Compound & Symmetry & System & Method & Result \\
\hline
trigonal Ga$_{3}$Al$_{5}$N$_{7}$P & P3m1 & - & PBEsol & reflectance at 589 nm 14.83 %; refractive index at 589 nm 2.235; extinction coefficient at 589 nm 0.178; refractive index at 193 nm 2.512; extinction coefficient at 193 nm 1.569 \\
monoclinic RhIn & C2/m & - & PBEsol & reflectance at 589 nm 52.68 %; refractive index at 589 nm 2.434; extinction coefficient at 589 nm 2.963; refractive index at 193 nm 1.710; extinction coefficient at 193 nm 2.171 \\
hexagonal Ag$_{6}$InSn & P-6m2 & - & mTASK & reflectance at 589 nm 77.61 %; refractive index at 589 nm 1.533; extinction coefficient at 589 nm 4.580; refractive index at 193 nm 0.922; extinction coefficient at 193 nm 1.526 \\
cubic NiPt$_{3}$Si$_{8}$ & Pm-3m & +2.4% (110) biaxial strain & SCAN+rVV10 & reflectance at 589 nm 40.96 %; refractive index at 193 nm 2.141; extinction coefficient at 193 nm 2.128 \\
tetragonal LiBSe$_{2}$ & I-42d & - & G0W0+BSE & reflectance at 589 nm 19.12 %; refractive index at 589 nm 2.554 \\